formula, space group, functional, fraction of the positive contribution to thermal expansion canceled by modes with negative Grüneisen parameters at 300 K (r2SCAN+U) [%], "mean linear CTE at 300 K (r2SCAN+U, full QHA) [ppm/°C]"
monoclinic Ti2CuO5, C2/c, r²SCAN+U, 0.00, 7.1